Computed values

- Ni2GeSi(001) (space group Pmn21), spin polarization neglected: DFT (r2SCAN) surface energy σ 1.67 J/m²
- InGa4P2Sb3 (space group Cm), S substituting for Sb (next to 2 Ga and 2 In), 1 in 9: DFT-PBEsol energy of substitution -0.49 eV
- BeTi2O4 (space group P21/c): r2SCAN+U bulk modulus B0 197 GPa
- Sc2CoInC (space group P4/mmm): DFT (r2SCAN) critical temperature for antiferromagnetic order 426 K, magnetic transition temperature from mean-field theory (MFT) 701 K, magnon bandwidth W 367 meV
- NbPd5As (space group P4/mmm): DFT (r2SCAN) shear modulus μ 45.0 GPa, Young's modulus E 124 GPa, Poisson's ratio 0.38, ρ 10.4 g/cc, incompressibility K 172 GPa, universal elastic anisotropy index 0.83
- MgRhSb (space group F-43m): DFT (LDA) (remark: without LO-TO splitting) highest Γ-point phonon frequency 253 cm^-1
- FeAl2Ge (space group Amm2): DFT (r2SCAN) net magnetization 0.00 μB per atom
- CaWO4 (space group P2/c): DFT (r2SCAN) shear modulus μ 36 GPa, Young's modulus E 95 GPa [measured: CaWO4 (I41/a): Young's modulus 96 GPa; CaWO4 (tetragonal, I41/a): shear modulus 37.41 GPa (293 K, Hill average of measured adiabatic single-crystal elastic constants)]
- AgMg(110) on LaScO3(100) (orthorhombic perovskite structure): r2SCAN+rVV10 with HSE06 band edges Ec − EF at the interface 1.49 eV
- GaAl12 (space group R-3): DFT (r2SCAN) volume per atom 16.0 Å³/atom
- LaPt2Zn3 (space group P6/mmm), same cell size and shape as SrPt2Zn3: DFT (r2SCAN) mean nearest-neighbour distance 2.703 Å, avg. NN distance at the La site (18 neighbors) 3.379 Å
- alpha-SrSiO3 (space group C2/c): Boltzmann equation in r2SCAN off-diagonal fraction κOD/κL at 300 K (BTE, r2SCAN) 11.00 %, anisotropy factor κ_lat(max)/κ_lat(min) at T = 300 K from the BTE with the r2SCAN meta-GGA 1.42, r2SCAN BTE phonon thermal conductivity κph in the direction of poorest heat conduction at 300 K 2.61 W/mK, mean relative phonon linewidth at 300 K (r2SCAN) 2.2 %, avg. lattice thermal conductivity (LTC) at 300 K with the r2SCAN meta-GGA 2.98 W/mK
- NiSe (space group R3m): DFT (r2SCAN) net magnetization 0.00 μB per atom
- FrTiPo2 (space group C2/c): r2SCAN+rVV10 Ti 3d orbital occupancy per atom 2.8, normalized first moment of the occupied Ti 3d projected density of states about the VBM -1.25 eV, Po 6p orbital occupancy per atom 4.7, normalized first moment of the occupied Po 6p projected density of states about the VBM -1.89 eV
- CN (space group Pnnm): DFT (r2SCAN) electron polaron coupling constant α 0.522, electron polaron binding energy 72 meV, hole Fröhlich parameter αh 0.357, polaron binding energy for holes 49 meV, polaron mass for holes 0.67 m_0
- Ba2GaMoO6 (space group I4/mmm): r2SCAN+U Ga NQCC (absolute value) 18.4 MHz, max. NQR freq. (Ga) 9.22 MHz, zz component of the Mo electric-field-gradient tensor in its principal axis system 3.97 ×10²¹ V/m², η of the EFG at Mo 0.00, Mo NQCC (absolute value) 2.11 MHz, max. NQR freq. (Mo) 0.633 MHz
- SiBiSe3 (space group P-31m): rVV10 volume per atom 28.3 Å³/atom
- CsNp(SO4)2 (space group P21/c): DFT (r2SCAN) bulk modulus B0 32 GPa
- LiSnBr3 (space group Cmc21), two-dimensional crystal, N = 2 layers: vdW-DF2 electron effective mass m* 0.59 m_0
- Ba2NiTeO6 (space group C2/m): r2SCAN+U calculated energy gap 3.31 eV
- TlIO4 (space group I41/a): DFT (r2SCAN) ratio of bulk to shear moduli (K/G) 3.16, longitudinal sound velocity vL 2.53 km/s, shear wave velocity 1.19 km/s, average elastic wave velocity vm 1.34 km/s, ΘD 151 K, minimum lattice thermal conductivity 0.39 W/mK
- hexagonal Co(10-11)/tetragonal Ca4Bi2O(001) stack: r2SCAN+rVV10 with HSE06 band edges (remark: this method failed a lab check: a barrier's change between two metals on one substrate) Ec − EF at the interface 0.40 eV, EF − Ev at the interface 0.52 eV
- TiO2(100) (P42/mnm) covered by cubic ZrO2(111): r2SCAN+rVV10 interfacial work of separation 1.50 J/m², minimum interfacial distance 1.80 Å, dipole-induced potential shift at the interface -0.720 eV
- SrLa2Co3O9 (space group P-1): r2SCAN+U valence band edge splitting ΔEv between spin channels 0.39 eV, opposite-spin CBM relative to the overall CBM 0.35 eV